Q: What does r2SCAN+rVV10 give for RhTe$_{6}$I$_{3}$ (space group R$\bar{3}$c)?
A: The vibrational entropy (50 K) is 98 J/(mol K), the vibrational entropy (100 K) is 214 J/(mol K), the vibrational entropy (200 K) is 368 J/(mol K), the vibrational entropy (298 K) is 463 J/(mol K), the vibrational entropy (600 K) is 635 J/(mol K) and the vibrational entropy (1000 K) is 762 J/(mol K).

Q: What does PET-MAD, harmonic, on a structure that the potential relaxed and DFT didn't give for BiScSnO5 (space group P21/c)?
A: The ratio of the lowest phonon gap's upper edge to its lower (1 if there is no gap) by a learned potential is 1, the zero-point energy by a learned potential is 61.6 meV per atom and the vibrational entropy at 298 K by a learned potential is 167.2 J/(mol K).

Q: What does r²SCAN give for Sr$_{6}$BP$_{5}$O$_{20}$ (space group I$\bar{4}$c2)?
A: The isochoric heat capacity (50 K) is 122 J/(mol K), the isochoric heat capacity (100 K) is 269 J/(mol K), the isochoric heat capacity (200 K) is 432 J/(mol K), the isochoric heat capacity (298 K) is 534 J/(mol K), the isochoric heat capacity (600 K) is 691 J/(mol K) and the isochoric heat capacity (1000 K) is 755 J/(mol K).

Q: What does r²SCAN give for FeY$_{2}$C$_{4}$ (space group Ibam)?
A: The volume at 300 K is 13.02 Å³/atom, the density at 300 K is 5.13 g/cm³, the static bulk modulus is 147 GPa, the bulk modulus at 0 K is 143 GPa, the bulk modulus at 300 K is 140 GPa and the heat capacity at constant pressure at 300 K is 126.7 J/(mol K).